We ran r2SCAN on HfZr$_2$Pt$_9$ in No. 123 and found that its imaginary part of the interband dielectric function at 3 eV is 33 and its imaginary part of the interband dielectric function at 5 eV is 10.
When Ti$_2$PtCu in No. 139 is calculated with r2SCAN, the imaginary part of the interband dielectric function at 3 eV is 13 and the imaginary part of the interband dielectric function at 5 eV is 10.
When PtAgZn$_2$ in No. 225 is calculated with r2SCAN, the imaginary part of the interband dielectric function at 0.5 eV is 62, the imaginary part of the interband dielectric function at 0.75 eV is 38, the imaginary part of the interband dielectric function at 1 eV is 16, the imaginary part of the interband dielectric function at 1.25 eV is 8.6, the imaginary part of the interband dielectric function at 1.5 eV is 4.9 and the imaginary part of the interband dielectric function at 2 eV is 2.0.
We ran r2SCAN on HfZrFeRu in F-43m and found that its imaginary part of the interband dielectric function at 0.5 eV is 45, its imaginary part of the interband dielectric function at 0.75 eV is 47, its imaginary part of the interband dielectric function at 1 eV is 34, its imaginary part of the interband dielectric function at 1.25 eV is 28, its imaginary part of the interband dielectric function at 1.5 eV is 23 and its imaginary part of the interband dielectric function at 2 eV is 20.
We ran r2SCAN on Sc$_6$GaSb$_2$ in No. 189 and found that its imaginary part of the interband dielectric function at 0.5 eV is 27, its imaginary part of the interband dielectric function at 0.75 eV is 24, its imaginary part of the interband dielectric function at 1 eV is 19, its imaginary part of the interband dielectric function at 1.25 eV is 14, its imaginary part of the interband dielectric function at 1.5 eV is 16 and its imaginary part of the interband dielectric function at 2 eV is 18.
We ran r2SCAN on CaZr2Zn6 in P6/mmm and found that its imaginary part of the interband dielectric function at 0.5 eV is 55, its imaginary part of the interband dielectric function at 0.75 eV is 56, its imaginary part of the interband dielectric function at 1 eV is 38, its imaginary part of the interband dielectric function at 1.25 eV is 29, its imaginary part of the interband dielectric function at 1.5 eV is 23 and its imaginary part of the interband dielectric function at 2 eV is 14.
We ran r2SCAN on V$_2$RuN in No. 194 and found that its imaginary part of the interband dielectric function at 0.5 eV is 79, its imaginary part of the interband dielectric function at 0.75 eV is 61, its imaginary part of the interband dielectric function at 1 eV is 65, its imaginary part of the interband dielectric function at 1.25 eV is 53, its imaginary part of the interband dielectric function at 1.5 eV is 49 and its imaginary part of the interband dielectric function at 2 eV is 42.
When ZrFe$_4$B$_2$ in No. 136 is calculated with r2SCAN, the imaginary part of the interband dielectric function at 3 eV is 14 and the imaginary part of the interband dielectric function at 5 eV is 8.7.
We ran r2SCAN on BaPdInGe$_2$ in No. 107 and found that its imaginary part of the interband dielectric function at 3 eV is 9.9 and its imaginary part of the interband dielectric function at 5 eV is 6.4.
When Y3Mg3IrPt2 in P-62m is calculated with r2SCAN, the imaginary part of the interband dielectric function at 3 eV is 12 and the imaginary part of the interband dielectric function at 5 eV is 5.6.
When Ti$_3$Al$_4$C$_6$ in No. 166 is calculated with r2SCAN, the imaginary part of the interband dielectric function at 3 eV is 9.4 and the imaginary part of the interband dielectric function at 5 eV is 8.7.
We ran r2SCAN on TiRu$_5$Ga$_4$ in No. 123 and found that its imaginary part of the interband dielectric function at 0.5 eV is 56, its imaginary part of the interband dielectric function at 0.75 eV is 24, its imaginary part of the interband dielectric function at 1 eV is 11, its imaginary part of the interband dielectric function at 1.25 eV is 7.4, its imaginary part of the interband dielectric function at 1.5 eV is 6.7 and its imaginary part of the interband dielectric function at 2 eV is 10.